r2SCAN run on PbCe₂ThGe₄O₁₆ in C222 finished: unit cell volume = 649.9 Å³, number of formula units Z = 2
PBE run on L12 Fe₃Pt in Pm3̄m finished: unit cell volume = 52.11 Å³, number of atoms in the cell = 4
r2SCAN run on SnSb3 in R-3m finished: unit cell volume (hexagonal axes) = 736.3 Å³, number of atoms in the cell = 24
r2SCAN run on Nb₁₂InPbSi₄C₆ in P6̄ finished: unit cell volume (24 atoms) = 352.3 Å³